## Ca2BiF (No. 63)
derived from G₀W₀@HSE06 results
one-shot GW bandgap correction ΔE_g on top of HSE06: 0.46 eV